{"compound": "Ba3BrCl5", "space_group": "Amm2, #38", "method": "DFT-r2SCAN", "volume of the conventional unit cell [Å³]": 550.1, "number of formula units Z": 2}
{"compound": "Ta4VSi3", "space_group": "I4/mcm", "method": "DFT-PBEsol", "volume of the conventional unit cell (32 atoms) [Å³]": 478.4}